DFT results

compound; symmetry; system; functional; remark; result; experiment
chi-Co₃W; -; (101̄0)-plane biaxial strain: +0.8%; PBEsol+DMFT; -; electronic specific-heat coefficient γ 18.364 mJ/(mol K²); -
Sn₂Hg₂YbCa; P3m1; -; r2SCAN; -; "energy above the convex hull 2 meV per atom; cohesive energy 2.51 eV per atom; density of states at the Fermi level 0.19 per eV per atom; bare electronic specific heat coefficient γ 2.64 mJ/(mol K²); D_calc 9.04 g/cc; SOC-corrected formation energy -0.620 eV per atom"; -
Cu₃Se₂Br; Cc; -; r2SCAN; -; "energy above the convex hull 16 meV per atom; cohesive energy 3.26 eV per atom; density of states at the Fermi level 0.66 per eV per atom; bare electronic specific heat coefficient γ 9.30 mJ/(mol K²); D_calc 5.61 g/cc"; -
TiAlLaOx glass (Ti:Al:La = 63:24:13); -; -; r²SCAN+rVV10; a learned potential made the glass; "vibrational entropy (300 K) 2.04 k_B per atom; phonon zero-point energy 76.0 meV per atom"; -
Pd₄Sc₃; R3̄; -; r2SCAN; -; "energy above the convex hull 0.0 meV per atom; cohesive energy 4.99 eV per atom; density of states at the Fermi level 0.48 per eV per atom; bare electronic specific heat coefficient γ 7.98 mJ/(mol K²); D_calc 7.63 g/cc"; -
Bi2O3; P212121; -; a learned potential, harmonic, at constant volume, without any electrons' part, on a structure that the potential relaxed and DFT didn't; -; lattice specific heat Cv at 298 K (harmonic phonons, ML potential) 109.0 J/(mol K); Bi2O3 (monoclinic, P21/c): heat capacity 113.5 J/(mol K) (298 K)
NbSrP; P4/nmm; -; r²SCAN+rVV10; -; "energy above the convex hull 101 meV per atom; cohesive energy 5.02 eV per atom; density of states at the Fermi level 0.24 per eV per atom; bare electronic specific heat coefficient γ 1.74 mJ/(mol K²); D_calc 4.50 g/cc"; -
GaSr₈Ge₂; C2/m; -; r2SCAN; -; "energy above the convex hull 78 meV per atom; cohesive energy 2.64 eV per atom; density of states at the Fermi level 0.37 per eV per atom; bare electronic specific heat coefficient γ 9.6 mJ/(mol K²); D_calc 3.68 g/cc"; -
Fe₄Ge; I4/m; -; r2SCAN; -; "energy above the convex hull 36 meV per atom; cohesive energy 4.54 eV per atom; density of states at the Fermi level 0.54 per eV per atom; bare electronic specific heat coefficient γ 6.40 mJ/(mol K²); D_calc 8.09 g/cc"; -
Ni₄Pt₇; P1̄; (100) surface plane, t_film = 4.5 Å; PBEsol+DMFT; -; electronic specific-heat coefficient γ 97.41 mJ/(mol K²); -
Fe₂BeZnSi₂O₈; R3; -; r²SCAN+U, quasi-harmonic to first order, at constant pressure, with the electrons' part, if any; -; isobaric heat capacity Cp at room temperature from r2SCAN with a Hubbard U correction 235 J/(mol K); -
TaCoKS₃; P2₁/m; -; r2SCAN; -; "energy above the convex hull 18 meV per atom; cohesive energy 4.87 eV per atom; density of states at the Fermi level 0.16 per eV per atom; bare electronic specific heat coefficient γ 2.34 mJ/(mol K²); D_calc 5.09 g/cc; SOC-corrected formation energy -1.136 eV per atom"; -